Calculated properties

r²SCAN run on hexagonal GaInO3 in P6_3/mmc, No. 194, neutral missing indium atom (VIn), In-rich finished: formation energy = 9.7 eV